Computed values

| crystal | symmetry | system | theory | result |
|---|---|---|---|---|
| rhombohedral Cr1 Mo1 O3 | R3̄ | - | r2SCAN+U | magnetic moment per atom 0.00 μ_B/atom |
| orthorhombic As1 Cu1 Mn1 S4 | Imma | - | HSE06 | computed band gap 0.00 eV |
| AgZnGaTe3 | Cm | holes | HSE06+SOC | (S²σ/τ)_max at T = 300 K subject to abs(S) ≥ 100 μV/K 6.7 ×10¹⁰ W/(m K² s) |
| tetragonal Au1 Ba2 Co1 N1 | P4/mmm | - | PET-OMat-S (machine-learned potential) | elastic stiffness coefficient c44 17.87 GPa; VRH Poisson's ratio 0.309; polycrystalline longitudinal sound velocity 3.612 km/s; transverse acoustic velocity v_T in polycrystalline form 1.898 km/s; θ_D from the mean sound velocity 218.7 K |